{"compound": "Pr2LiNaTe4", "space_group": "P2/m", "method": "r²SCAN+rVV10", "NN Li–Te separation [Å]": 3.14, "NN Na–Te separation [Å]": 3.18, "NN Pr–Te separation [Å]": 3.18}
{"compound": "V3IrO9", "space_group": "C2/c", "method": "r²SCAN+U", "CBM effective mass [m_0]": 2.70}
{"compound": "BiTlBr4", "space_group": "C2/c", "method": "r²SCAN shifted to the HSE06 gap + SOC", "static index of refraction (electronic only)": 2.26, "ε_inf": 5.10, "index of refraction at 589 nm": 2.47, "optical anisotropy Δn in the long-wavelength limit": 0.107, "double refraction for 589 nm light": 0.149, "direct optical absorption onset E_onset at 1 μm⁻¹ [eV]": 2.72}
{"compound": "Co2Mn3SiO12H2", "space_group": "P2/m", "method": "r²SCAN+rVV10", "crystal density [g/cc]": 5.26, "decomposition energy ΔEd (compound minus competing phases) [meV/atom]": 57, "cohesion energy [eV atom⁻¹]": 5.05}
{"compound": "Hf2RuAu", "space_group": "P4/mmm", "method": "DFT (r2SCAN)", "lightness (L*)": 73, "color coordinate a*": 4, "CIE 1976 b* coordinate": 7, "C*ab": 8}
{"compound": "Mg2CaS3", "space_group": "P-3m1", "system": "neutral Cu_{i} center, 24 atoms per supercell", "method": "r²SCAN+D3(BJ)", "calculated electronic gap between occupied and empty levels [eV]": 0.000}
{"compound": "VNb6In2Cl18", "space_group": "R-3", "method": "r²SCAN+U", "maximum phonon frequency [cm⁻¹]": 367, "mean vibrational frequency [cm⁻¹]": 188, "Debye temperature ΘD based on the mean phonon frequency ⟨ω⟩ [K]": 361, "width of the widest forbidden frequency range between phonon bands [cm⁻¹]": 24, "E_ZPE [meV/atom]": 35.0, "constant-volume specific heat capacity at 298 K [kJ/(kg K)]": 0.420}
{"compound": "CaCuGeO4·H2O", "space_group": "P21/c", "system": "at 600 kelvin", "method": "DFT (r2SCAN)", "median free path of the heat carriers [nm]": 15, "thermal-conductivity-weighted median phonon group velocity [km s⁻¹]": 3.0, "thermal-conductivity-weighted median phonon lifetime [ps]": 4.8}
{"compound": "non-crystalline MnCoBP (atomic ratio Mn:Co:B:P = 35:31:20:14)", "method": "DFT (r2SCAN)", "remark": "a learned potential made the glass", "harmonic specific heat at 500 K [kJ/(kg K)]": 0.531, "harmonic specific heat at 600 K [kJ/(kg K)]": 0.541}
{"compound": "Mg3EuGe3", "space_group": "Cmcm", "method": "DFT (r2SCAN)", "nearest-neighbour spacing d(Ge–Ge) [Å]": 2.46, "NN Mg–Ge separation [Å]": 2.71, "NN Eu–Ge separation [Å]": 3.17}
{"compound": "Fe2Ti3Zr", "space_group": "P4/mmm", "method": "DFT (r2SCAN)", "calculated bandgap [eV]": 0.00}
{"compound": "Bi2Ag3Fr3", "space_group": "R-3m", "method": "r²SCAN+rVV10", "atomic volume [Å3/atom]": 39.0}
{"compound": "SnAg2SbSe4", "space_group": "I4/mmm", "method": "r²SCAN+rVV10", "small-sphere absorption in water over the 400–700 nm range [μm²/μm³]": 21, "small-sphere absorption in water over the 700–1350 nm range [μm²/μm³]": 5.3}
{"compound": "Tl4OSe", "space_group": "P21/m", "method": "r²SCAN+rVV10", "E above hull [meV/atom]": 48, "cohesion energy [eV atom⁻¹]": 3.00, "crystal density [g/cc]": 8.82, "formation energy per atom including spin-orbit coupling [eV atom⁻¹]": -0.436}
{"compound": "ZrCuSiAs", "space_group": "P4/nmm", "system": "holes", "method": "HSE06 + SOC", "Seebeck coefficient at 900 K and a carrier concentration of 1e+18 cm⁻³ [μV K⁻¹]": -17, "Seebeck coefficient at 900 K and a carrier concentration of 1e+19 cm⁻³ [μV K⁻¹]": -17, "Seebeck coefficient at 900 K and a carrier concentration of 1e+20 cm⁻³ [μV K⁻¹]": -17, "Seebeck coefficient at 900 K and a carrier concentration of 1e+21 cm⁻³ [μV K⁻¹]": -13}
{"compound": "rock salt scandium antimonide", "system": "(111) surface plane, outermost layer a half layer of Sc, subsurface Sb", "method": "r²SCAN+rVV10", "out-of-plane displacement of outer scandium atoms (positive away from the slab centre) [Å]": -0.62}
{"compound": "Al72PO72N23", "space_group": "P3m1", "system": "gap: HSE06", "method": "the Bethe-Salpeter equation (on r²SCAN's bands)", "BSE binding energy of the lowest singlet exciton [eV]": 0.509}
{"compound": "Fe2Co2PtNi", "space_group": "P-3m1", "system": "(10-10) surface, 14.0 Å film", "method": "hybrid DFT (HSE06)", "calculated bandgap [eV]": 0.00}
{"compound": "InYCaBr6", "space_group": "P-31c", "method": "r²SCAN+rVV10 shifted to the HSE06 gap", "direct optical absorption onset E_onset at 1 μm⁻¹ [eV]": 4.00, "calculated onset–gap separation (E_onset − E_gap) [eV]": 0.25, "direct optical absorption onset E_onset at 10 μm⁻¹ [eV]": 4.18, "direct absorption coefficient at 589 nm [per μm]": 0.00, "theoretical maximum power conversion efficiency of a 0.5 μm thick solar cell from direct absorption [%]": 0.0}
{"compound": "SrAuGe", "space_group": "P-6m2", "method": "DFT (r2SCAN)", "imaginary dielectric function ε2 (interband only) at 3 eV": 3.0, "imaginary dielectric function ε2 (interband only) at 5 eV": 6.3}
{"compound": "CuInI4", "space_group": "C2/m", "system": "at 8 GPa", "method": "rev-vdW-DF2", "calculated bandgap [eV]": 0.00}
{"compound": "zinc-blende SiGe", "space_group": "F-43m", "system": "P on Ge's site next to P on Si's site, an ordered alloy", "method": "hybrid DFT (HSE06)", "remark": "P_Ge–P_Si(+2) can rearrange into a lower defect; P_Ge–P_Si can rearrange into a lower defect", "double donor level (+/2+) above Ev [eV]": 0.31, "double donor level (+/2+) below Ec [eV]": 0.78}
{"compound": "La8Ir4Pt", "space_group": "C2/m", "method": "DFT (r2SCAN)", "magnetisation μ0M [T]": 0.013, "DOS spin polarization at EF [%]": 2}
{"compound": "Ga4In2P3Sb3", "space_group": "P3m1", "method": "DFT (r2SCAN)", "lowest optical phonon frequency at Γ (imaginary shown as negative) [cm⁻¹]": 29.27, "isotropic average of the lattice thermal conductivity tensor at 300 K [W/(m·K)]": 9.884, "lattice thermal conductivity perpendicular to the c axis at 300 K [W/(m·K)]": 11.77, "Tr(κL)/3 at 300 K with zero isotopic mass variance [W/(m·K)]": 10.01}